Simulation summary

Compound  Space group  Theory  Result
Cr5S8  C2/m  r2SCAN+rVV10  cell volume V 443.6 Å³; number of formula units Z 2
In2GaPSb2  I-4m2  DFT (r2SCAN)  unit cell volume 357.5 Å³; number of atoms in the cell 12
KAgZnO$_2$  #12  DFT (PBEsol)  cell volume 319.2 Å³; number of formula units Z 4
Ta$_2$WMoC$_4$  #156  DFT (r2SCAN)  unit cell volume (8 atoms) 88.12 Å³
IrNi  #123  PET-OMat-S (machine-learned potential)  volume of the conventional unit cell (2 atoms) 25.44 Å³
CaCdSe$_2$  #166  r2SCANh  conventional cell volume (hexagonal axes) 293.6 Å³; number of formula units Z 3
SnHfO$_4$  #47  DFT (r2SCAN)  unit cell volume 148.2 Å³; number of formula units Z 2; volume per atom 12.35 Å³
Cu3Au-type TiPt$_3$  -  DFT (r2SCAN)  unit-cell volume 60.28 Å³; number of atoms in the cell 4; volume per atom 15.07 Å³
famatinite-type Cu$_3$AsSe$_4$  -  DFT (r2SCAN)  volume of the unit cell (Z = 2) 342.6 Å³; volume per atom 21.41 Å³
TeS3  R-3c  optB88-vdW  volume of the unit cell (hexagonal axes) 527.9 Å³; number of formula units Z 6
TaRe  #65  PET-OMat-S (machine-learned potential)  unit-cell volume 65.78 Å³; number of atoms in the cell 4
ICl$_3$F$_{12}$  #8  rev-vdW-DF2  unit-cell volume 492.8 Å³; number of formula units Z 2; volume per atom 15.40 Å³
HgZnSe$_2$  #115  r2SCAN+rVV10  unit cell volume (4 atoms) 102.0 Å³; volume per atom 25.50 Å³
tetragonal SrHfO$_3$  #140  DFT (PBEsol)  conventional cell volume 268.8 Å³; number of formula units Z 4
Bi$_2$NbO$_4$(AsO$_4$)  #82  r2SCAN+rVV10  unit cell volume 310.1 Å³; number of atoms in the cell 24; volume per atom 12.92 Å³
Ti$_2$Mo$_3$Ni  #8  DFT (PBE)  unit cell volume 183.7 Å³; number of formula units Z 2